Q: What does PBEsol, harmonic give for NiPd₂Te₂ (space group No. 72) (element: Te)?
A: The PBEsol frequency of the lowest zone-center optical mode (imaginary given as negative) is 71 1/cm, the PBEsol wavenumber of the highest mode at q = 0 with no LO-TO correction is 275 1/cm, the minimum phonon wavenumber over wave vectors that double the unit cell (DFT-PBEsol, negative when imaginary) is 41 1/cm, the most negative phonon frequency (PBEsol, 0 if no imaginary modes) is 0 1/cm, the PBEsol highest phonon frequency ω_max is 275 1/cm and the mean vibrational frequency calculated with the PBEsol functional is 130 1/cm.